Compound; Symmetry; System; Theory; Remark; Result
Rb4STe; R-3m; -; PET-OMat-S (machine-learned potential); without LO-TO splitting; highest-frequency Γ mode without LO–TO splitting 151 cm⁻¹
Sr6YMn0.5Sc0.5(BO3)6; P-1; random alloy; r²SCAN+U; -; atomic volume 12.4 Å^3/atom
GaSbTe3; P21/m; -; r²SCAN+rVV10; -; "modulus of rigidity 12.0 GPa; modulus of elasticity 30.6 GPa; Poisson's ratio 0.27; calculated density 5.74 g/cm^3; incompressibility K 18.9 GPa; A_U 2.6"
CdMg2Se4Zn; R3m; -; r2SCAN; -; minimum optical phonon frequency ω_min at the Γ point (imaginary modes negative) 23.53 cm⁻¹